{"compound": "InAl2P2N", "space_group": "#44", "method": "r²SCAN", "lowest q = 0 optical phonon frequency ν_opt (minus sign if imaginary) [1/cm]": 125.9, "coefficient of linear expansion at 300 K averaged over the three principal axes [10⁻⁶/K]": 4.188, "Grüneisen γ(300 K)": 0.723, "Cp (300 K) [J/(mol K)]": 119.46, "standard entropy at 298.15 K [J/(mol K)]": 124.56}
{"compound": "CoAl2Cr3S8", "space_group": "#160", "method": "r²SCAN", "S_vib at 50 K [J/(mol K)]": 14, "S_vib at 100 K [J/(mol K)]": 70, "S_vib at 200 K [J/(mol K)]": 207, "S_vib at 298 K [J/(mol K)]": 321, "S_vib at 600 K [J/(mol K)]": 546, "S_vib at 1000 K [J/(mol K)]": 720}
{"compound": "Mg2Ni10As3P", "space_group": "#5", "method": "PBEsol+DMFT", "Sommerfeld constant [mJ/(mol K²)]": 34.80}
{"compound": "La4Au3Sb8", "space_group": "#115", "method": "r²SCAN+rVV10", "E_above_hull [meV atom⁻¹]": 26, "cohesive energy per atom [eV atom⁻¹]": 4.29, "electronic DOS g(E_F) [per eV per atom]": 0.30, "Sommerfeld parameter γ from the bare DOS at E_F [mJ/(mol K²)]": 10.6, "density ρ [g cm⁻³]": 8.58, "formation enthalpy with spin-orbit coupling [eV atom⁻¹]": -0.914}